Computed values

r2SCAN predicts that CaCoC2 (space group Cc) has a plasma frequency of 0.44 eV, an RMS Fermi velocity of 1.32 ×10⁵ m/s, a bulk resistivity × electron mean free path of 361 ×10⁻¹⁶ Ω m², a plasma frequency along the direction where it is lowest of 0.37 eV, an ωp,max of 0.54 eV and a best-axis ρλ of 253 ×10⁻¹⁶ Ω m².

r²SCAN+rVV10 gives Pm-3m RbHgF3(110) on F-43m AlAs(110) a work of separation of 2.08 J/m², a shortest distance across the interface of 1.69 Å and a dipole potential step across the interface of 0.36 eV.